Si(100) (Fd-3m)/BaNb2O6(021) (C2221) by r2SCAN+rVV10 → W_sep 1.37 J m⁻², d_min (film–substrate) 1.60 angstrom, interface dipole potential step ΔV 1.36 eV